At the r²SCAN+U shifted to the HSE06 gap level, Ba2YWO6 (space group P42/m) shows a refractive index at 589 nm (across c) of 2.02 and a refractive index at 589 nm (along c) of 1.78.

According to r²SCAN+rVV10 shifted to the HSE06 gap, C2H3N3S (space group P21/c) has a refractive index at 589 nm (along b) of 1.76, a refractive index at 589 nm (at 22° from a) of 1.93 and a refractive index at 589 nm (at 54° from c) of 2.03.

At the r²SCAN+rVV10 shifted to the HSE06 gap level, KLu5S8 (space group C2/m) shows a refractive index at 589 nm (at 13° from c) of 2.36, a refractive index at 589 nm (at 27° from a) of 2.43 and a refractive index at 589 nm (along b) of 2.47.

According to r²SCAN+U shifted to the HSE06 gap, Ga4V2O9 (space group P-3c1) has a refractive index at 589 nm (across c) of 2.06 and a refractive index at 589 nm (along c) of 2.01.

At the r²SCAN+rVV10 shifted to the HSE06 gap level, triclinic C<sub>23</sub>H<sub>13</sub>Cl<sub>2</sub>NO (space group P-1) shows a refractive index at 589 nm (at 34° from b) of 1.64, a refractive index at 589 nm (at 10° from a) of 2.31 and a refractive index at 589 nm (at 37° from c) of 4.05.

At the r²SCAN+U shifted to the HSE06 gap level, BFe<sub>2</sub>O<sub>4</sub> warwickite (space group P2<sub>1</sub>/c) shows a refractive index at 589 nm (at 9° from a) of 2.17, a refractive index at 589 nm (along b) of 2.20 and a refractive index at 589 nm (nearly perpendicular to the ab plane) of 2.27.

At the r²SCAN shifted to the HSE06 gap level, K5InMo4O16 (space group C2/c) shows a refractive index at 589 nm (at 13° from c) of 1.87, a refractive index at 589 nm (along b) of 1.88 and a refractive index at 589 nm (at 11° from a) of 1.92.

At the r²SCAN+rVV10 shifted to the HSE06 gap level, triclinic Br<sub>8</sub>H<sub>2</sub>KSb (space group P-1) shows a refractive index at 589 nm (at 29° from b) of 2.15, a refractive index at 589 nm (at 22° from a) of 2.33 and a refractive index at 589 nm (nearly perpendicular to the ab plane) of 2.38.

According to r²SCAN+rVV10 shifted to the HSE06 gap, monoclinic C<sub>6</sub>H<sub>14</sub>O (space group C2/m) has a refractive index at 589 nm (along b) of 1.54, a refractive index at 589 nm (at 35° from c) of 1.55 and a refractive index at 589 nm (at 24° from a) of 1.57.

At the r²SCAN shifted to the HSE06 gap level, triclinic AuGdLa<sub>2</sub>O<sub>6</sub> (space group P-1) shows a refractive index at 589 nm (at 36° from a) of 2.03, a refractive index at 589 nm (at 37° from c) of 2.22 and a refractive index at 589 nm (at 34° from b) of 2.28.

According to r²SCAN+rVV10 shifted to the HSE06 gap, monoclinic C<sub>13</sub>H<sub>9</sub>ClFNO (space group Cc) has a refractive index at 589 nm (at 12° from c) of 1.74, a refractive index at 589 nm (along b) of 1.79 and a refractive index at 589 nm (at 29° from a) of 1.93.

According to r²SCAN shifted to the HSE06 gap, orthorhombic K<sub>3</sub>LaO<sub>3</sub> (space group Imma) has a refractive index at 589 nm (along a) of 1.81, a refractive index at 589 nm (along b) of 1.75 and a refractive index at 589 nm (along c) of 1.84.

According to r²SCAN shifted to the HSE06 gap, rhombohedral F<sub>12</sub>Hf<sub>3</sub>ORb<sub>2</sub> (space group R-3m) has a refractive index at 589 nm (across c) of 1.57 and a refractive index at 589 nm (along c) of 1.58.

At the r²SCAN shifted to the HSE06 gap level, orthorhombic Ag<sub>8</sub>S<sub>6</sub>Si (space group Pmn2<sub>1</sub>) shows a refractive index at 589 nm (along a) of 2.93, a refractive index at 589 nm (along b) of 2.87 and a refractive index at 589 nm (along c) of 2.88.

According to r²SCAN shifted to the HSE06 gap, infinite-layer CuO<sub>2</sub>Sr has a refractive index at 589 nm (across c) of 3.23 and a refractive index at 589 nm (along c) of 1.97.

According to r²SCAN+rVV10 shifted to the HSE06 gap, TlUTe2Cl (space group P21/m) has a refractive index at 589 nm (nearly perpendicular to the bc plane) of 2.59, a refractive index at 589 nm (along b) of 3.05 and a refractive index at 589 nm (at 5° from c) of 3.03.

According to r²SCAN+rVV10 shifted to the HSE06 gap, Ag4TiTe4 (space group I-42m) has a refractive index at 589 nm (across c) of 4.31 and a refractive index at 589 nm (along c) of 4.46.

At the r²SCAN+rVV10 shifted to the HSE06 gap level, C16H18ClNO2 (space group P21) shows a refractive index at 589 nm (at 33° from c) of 1.62, a refractive index at 589 nm (along b) of 1.77 and a refractive index at 589 nm (at 43° from a) of 1.87.

At the r²SCAN+rVV10 shifted to the HSE06 gap level, orthorhombic Br<sub>3</sub>INb (space group Immm) shows a refractive index at 589 nm (along a) of 3.22, a refractive index at 589 nm (along b) of 3.30 and a refractive index at 589 nm (along c) of 2.63.

According to r²SCAN+U shifted to the HSE06 gap, monoclinic NiO<sub>4</sub>W (space group C2/m) has a refractive index at 589 nm (nearly perpendicular to the ab plane) of 2.11, a refractive index at 589 nm (along b) of 2.17 and a refractive index at 589 nm (at 6° from a) of 2.17.

According to r²SCAN shifted to the HSE06 gap, YAgS2 (space group P3m1) has a refractive index at 589 nm (across c) of 2.60 and a refractive index at 589 nm (along c) of 2.62.

At the r²SCAN shifted to the HSE06 gap level, monoclinic RaCm<sub>2</sub>F<sub>8</sub> (space group C2/m) shows a refractive index at 589 nm (at 35° from c) of 1.60, a refractive index at 589 nm (at 25° from a) of 1.60 and a refractive index at 589 nm (along b) of 1.61.

At the r²SCAN shifted to the HSE06 gap level, monoclinic Bi<sub>2</sub>O<sub>5</sub>Te (space group P2<sub>1</sub>/c) shows a refractive index at 589 nm (along b) of 2.36, a refractive index at 589 nm (at 5° from c) of 2.36 and a refractive index at 589 nm (nearly perpendicular to the bc plane) of 2.49. Experiment gives Bi2O5Te (smirnite, Aem2) a refractive index of 2.35 (at 589 nm, least principal value).

At the r²SCAN shifted to the HSE06 gap level, orthorhombic Ge<sub>2</sub>Na<sub>2</sub>S<sub>5</sub> (space group Cmcm) shows a refractive index at 589 nm (along a) of 2.25, a refractive index at 589 nm (along b) of 2.20 and a refractive index at 589 nm (along c) of 2.19.